First-principles data

Compound	Space group	Theory	Remark	Energy relative to the composition-weighted average of Li2SnGeS4 and Li2SnGeSe4 in their Cm forms [meV per atom]
Li2SnGeSe3S	Cm	SevenNet-l3i5 (machine-learned potential)	doubtful: the cell and its end members may not have kept one structure	0.101